tetragonal Mg2Zn3SeS4 (I-4m2), selenium-on-sulfur antisite defect (Se_S), 4f site at (0, 0.5, 0.05), at the chemical potential limit giving the lowest defect formation energy
functional: r2SCAN with HSE06 band edges
formation energy E_f of the defect with charge +2 for a Fermi level at the top of the valence band: 0.10 eV
formation energy E_f of the defect with charge +1 for a Fermi level at the top of the valence band: 0.01 eV
formation energy E_f of the defect with charge 0 for a Fermi level at the top of the valence band: 0.01 eV